Calculated properties

Task: estimate the r²SCAN + SOC result for Fr₂RbYF₆ in Fm3̄m, No. 225.
Answer: r2SCAN band gap with spin-orbit coupling 6.87 eV

Task: estimate the r²SCAN + SOC result for C₂H₅O₆P in P2₁/c, No. 14.
Answer: r2SCAN band gap with spin-orbit coupling 5.74 eV

Task: estimate the r²SCAN + SOC result for Rb₄IBr₃ in I4/mmm, No. 139.
Answer: r2SCAN band gap with spin-orbit coupling 4.47 eV

Q: What does r²SCAN + SOC give for BaCaSn₂O₆ in Pmc2₁, No. 26?
A: The r2SCAN band gap with spin-orbit coupling is 2.43 eV.

Q: What does r²SCAN + SOC give for Ag₃NbS₄ in P4̄3m, No. 215?
A: The r2SCAN band gap with spin-orbit coupling is 1.81 eV.

Task: estimate the r²SCAN + SOC result for Rb₂K₂CdAs₂ in R3̄m, No. 166.
Answer: r2SCAN band gap with spin-orbit coupling 0.91 eV

Task: estimate the r²SCAN + SOC result for Na₂TcH₉ in P6̄2m, No. 189.
Answer: r2SCAN band gap with spin-orbit coupling 4.90 eV

Q: What does r²SCAN + SOC give for LiBBr₄ in P4̄2c, No. 112?
A: The r2SCAN band gap with spin-orbit coupling is 4.97 eV.

Task: estimate the r²SCAN + SOC result for CaPdF₄ in I4̄m2, No. 119.
Answer: r2SCAN band gap with spin-orbit coupling 2.10 eV

Q: What does r²SCAN + SOC give for Ba₄In₂Te₂Se₅ in P4/mbm, No. 127?
A: The r2SCAN band gap with spin-orbit coupling is 2.05 eV.

Q: What does r²SCAN + SOC give for AgB3O5 in Pna21?
A: The r2SCAN band gap with spin-orbit coupling is 3.13 eV.

Task: estimate the r²SCAN + SOC result for ZnGa2Te3S in P1.
Answer: r2SCAN band gap with spin-orbit coupling 1.28 eV

Task: estimate the r²SCAN + SOC result for Rb₃Sc₃HfSe₈ in R3̄m, No. 166.
Answer: r2SCAN band gap with spin-orbit coupling 1.31 eV

Q: What does r²SCAN + SOC give for Na3Li3MgCl8 in R-3m?
A: The r2SCAN band gap with spin-orbit coupling is 6.35 eV.

Task: estimate the r²SCAN + SOC result for AgC₂N₃ in Pnma, No. 62.
Answer: r2SCAN band gap with spin-orbit coupling 3.78 eV

Q: What does r²SCAN + SOC give for NaTl5Cl6 in C2/m?
A: The r2SCAN band gap with spin-orbit coupling is 2.67 eV.